DFT results

crystal; symmetry; method; remark; result
FeNbS2Te2; P-6m2; rev-vdW-DF2; another spin order may be lower; magnetic moment per formula unit 1.49 μB
tetragonal Zn4PS2Cl; I-42m; r²SCAN; -; magnetic moment per formula unit 0.00 μB
Cu2CoBr4; I-42m; GGA-PBEsol; other calculations of this phase find no net moment; total magnetic moment per formula unit 3.00 μB
cubic VW3; Pm-3n; r²SCAN; -; net magnetic moment per f.u. 0.00 μ_B
tetragonal FePd3; I4/mmm; HISS; -; net moment per formula unit 4.20 μB
rhombohedral MnAl (manganese aluminum); R-3m; r²SCAN; -; magnetic moment per formula unit 0.00 μB
hexagonal HfIrSn; P-62m; r²SCAN; -; magnetic moment 0.00 μB/formula unit
tetragonal V2CoOs; P4/mmm; OFR2; other calculations of this phase find no net moment; total spin moment 2.58 μB/formula unit
tetragonal Sc3Rh2; P4/mmm; r²SCAN; -; magnetic moment 1.08 μB per formula unit
trigonal Zn8Te2Se5S; P3m1; r²SCAN; -; total spin moment 0.00 μB/formula unit
VGeO4; Cmmm; GGA-PBE; other calculations of this phase find no net moment; total spin moment per formula unit 0.98 μB
tetragonal Ta2FeCu; P4/mmm; HISS; another spin order may be lower; net magnetic moment 1.18 μB/formula unit
CuSn; P6/mmm; GGA-PBE; -; total spin moment 0.00 μB per formula unit
orthorhombic GaAsO4 (gallium orthoarsenate); C222_1; r²SCAN+rVV10; -; magnetic moment per formula unit 0.00 μB
orthorhombic ScSI; Pmmn; r²SCAN+rVV10; -; total spin moment 0.00 μB per formula unit
monoclinic ScHf(CN2)2N; Cc; r²SCAN+rVV10; -; net moment 0.00 μB/formula unit
tetragonal Mn2AgZn9; P4/mmm; r²SCAN; -; total magnetic moment 0.00 μB/formula unit
Bi2Se; P-3m1; r²SCAN+rVV10; -; net magnetic moment 0.00 μB per formula unit
hexagonal VPt3; P6_3/mmc; GGA-PBEsol; -; magnetic moment 0.00 μB per formula unit
rhombohedral CoTiO3 (cobalt metatitanate); R3c; r²SCAN; -; magnetic moment 0.00 μB per formula unit
PbBiF5; P4/nmm; r²SCAN+rVV10; -; total magnetic moment per formula unit 0.00 μB
tetragonal WCr2PtC; P4/mmm; WC; -; total spin moment 0.00 μB/formula unit
orthorhombic PdPt2Ni5; Cmmm; GGA-PBEsol; another spin order may be lower; total spin moment per formula unit 4.21 μB
tetragonal CuAmOS; P4/nmm; r²SCAN; -; magnetic moment per formula unit 6.0 μB